{"formula": "Ca2 Pd1 Si1", "sg": "R3m, rhombohedral", "xc": "r2SCAN+rVV10", "shear modulus [GPa]": 13.8, "elastic modulus [GPa]": 35.9, "Poisson's ratio": 0.30, "density ρ [g/cc]": 3.13, "modulus of hydrostatic compression [GPa]": 26.7, "universal anisotropy": 3.6}
{"formula": "stannite Cu2ZnSiTe4", "sg": "I-42m, tetragonal", "xc": "PBEsol", "shear modulus [GPa]": 27, "elastic modulus [GPa]": 69}
{"formula": "Hf8RuTe6", "sg": "Pmmn", "xc": "r2SCAN", "shear modulus [GPa]": 39, "elastic modulus [GPa]": 97}
{"formula": "Ti2Pd2Cu", "sg": "Cmcm", "case": "no spin", "xc": "r2SCAN", "shear modulus [GPa]": 52.3, "elastic modulus [GPa]": 141}
{"formula": "F6 Mg1 Ta1", "sg": "P-1, triclinic", "xc": "r2SCAN", "shear modulus [GPa]": 27.3, "elastic modulus [GPa]": 53.4, "Poisson's ratio": -0.02, "density ρ [g/cc]": 4.75, "modulus of hydrostatic compression [GPa]": 12.2, "universal anisotropy": 3.7}
{"formula": "Ag6 Au1 Pd1", "sg": "P-6m2, hexagonal", "xc": "r2SCAN", "shear modulus [GPa]": 34.4, "elastic modulus [GPa]": 94.1, "Poisson's ratio": 0.37, "density ρ [g/cc]": 11.6, "modulus of hydrostatic compression [GPa]": 118, "universal anisotropy": 0.32}
{"formula": "C44H26", "sg": "P-1, triclinic", "xc": "r2SCAN+rVV10", "shear modulus [GPa]": 4.5, "elastic modulus [GPa]": 12.2, "Poisson's ratio": 0.35, "density ρ [g/cc]": 1.43, "modulus of hydrostatic compression [GPa]": 12.6, "universal anisotropy": 6.7}
{"formula": "Al1 Cu5", "sg": "C2/m, monoclinic", "xc": "r2SCAN", "shear modulus [GPa]": 52.8, "elastic modulus [GPa]": 142, "Poisson's ratio": 0.35, "density ρ [g/cc]": 8.04, "modulus of hydrostatic compression [GPa]": 155, "universal anisotropy": 3.3}